Formula; Space group; Functional; Result
Ba2NiPt; R3m; r²SCAN+rVV10; Fermi-level DOS including spin-orbit effects 0.53 per eV per atom
Nb6PtAu; Pm-3; r2SCAN; Fermi-level DOS including spin-orbit effects 1.22 per eV per atom
Sc3CoGa3Sn2; P-62m; r2SCAN; Fermi-level DOS including spin-orbit effects 0.37 per eV per atom
Y5CuBi3; P-62m; r²SCAN+rVV10; Fermi-level DOS including spin-orbit effects 0.70 per eV per atom
NiSnP; P2_1/c; r2SCAN; Fermi-level DOS including spin-orbit effects 0.15 per eV per atom
Au6InGe2; C2/m; r2SCAN; Fermi-level DOS including spin-orbit effects 0.30 per eV per atom
CsNpSeF2; Cmcm; r²SCAN+rVV10; Fermi-level DOS including spin-orbit effects 0.06 per eV per atom
Hf2Ta2Pd; I4/mmm; r2SCAN; Fermi-level DOS including spin-orbit effects 0.82 per eV per atom
Zr4C2Bi; R-3m; r2SCAN; Fermi-level DOS including spin-orbit effects 0.43 per eV per atom
Ca2Au5Si3; Cmc2_1; r2SCAN; Fermi-level DOS including spin-orbit effects 0.34 per eV per atom
La4Mg3Sn; R-3m; r2SCAN; Fermi-level DOS including spin-orbit effects 1.02 per eV per atom
Pt3AlSi5; C2/c; r2SCAN; "Fermi-level DOS including spin-orbit effects 0.16 per eV per atom; cohesive energy per atom with spin-orbit coupling (SOC) 5.28 eV per atom"
BaSrCu3CmO7; Pmm2; r2SCAN; Fermi-level DOS including spin-orbit effects 0.28 per eV per atom
BaAu4Ga4; P4_2/nmc; r2SCAN; Fermi-level DOS including spin-orbit effects 0.40 per eV per atom
Zr6VIr5; Cmmm; r2SCAN; "Fermi-level DOS including spin-orbit effects 0.64 per eV per atom; cohesive energy per atom with spin-orbit coupling (SOC) 6.60 eV per atom"
Cu3Au-type MnPt3; -; r2SCAN; "Fermi-level DOS including spin-orbit effects 0.74 per eV per atom; cohesive energy per atom with spin-orbit coupling (SOC) 5.16 eV per atom"
Sr2SnBi2; Immm; r²SCAN+rVV10; Fermi-level DOS including spin-orbit effects 0.40 per eV per atom
ScHf2Co9; R-3m; r2SCAN; "Fermi-level DOS including spin-orbit effects 0.99 per eV per atom; cohesive energy per atom with spin-orbit coupling (SOC) 5.00 eV per atom"
Ni7AlSn2As2; I4/mmm; r2SCAN; Fermi-level DOS including spin-orbit effects 0.39 per eV per atom
Pd6In2Te; P-62m; r2SCAN; Fermi-level DOS including spin-orbit effects 0.23 per eV per atom
Sr2RhPd4Sn3; P-4m2; r2SCAN; Fermi-level DOS including spin-orbit effects 0.75 per eV per atom
Mg3Au3Ga2; C2/m; r2SCAN; Fermi-level DOS including spin-orbit effects 0.31 per eV per atom
NbV2Ir; P4_2/mmc; r2SCAN; "Fermi-level DOS including spin-orbit effects 0.57 per eV per atom; cohesive energy per atom with spin-orbit coupling (SOC) 5.96 eV per atom"
YbCmSe3; Cmcm; r²SCAN+rVV10; Fermi-level DOS including spin-orbit effects 0.73 per eV per atom
HfNbPd; P4/nmm; r2SCAN; Fermi-level DOS including spin-orbit effects 0.73 per eV per atom
HfNb2Mo2; Cmcm; r2SCAN; Fermi-level DOS including spin-orbit effects 1.07 per eV per atom
NdTl; Pm-3m; r2SCAN; Fermi-level DOS including spin-orbit effects 0.61 per eV per atom
Ca2PtZn5; Cmcm; r2SCAN; "Fermi-level DOS including spin-orbit effects 0.44 per eV per atom; cohesive energy per atom with spin-orbit coupling (SOC) 2.51 eV per atom"
VW2Te2Se4; P3m1; r²SCAN+rVV10; Fermi-level DOS including spin-orbit effects 0.06 per eV per atom
AcCI; C2/m; r²SCAN+rVV10; Fermi-level DOS including spin-orbit effects 0.29 per eV per atom
PdAu4Zn3; I4/mmm; r2SCAN; Fermi-level DOS including spin-orbit effects 0.26 per eV per atom
La4IrAsTe2; P2/m; r²SCAN+rVV10; Fermi-level DOS including spin-orbit effects 0.61 per eV per atom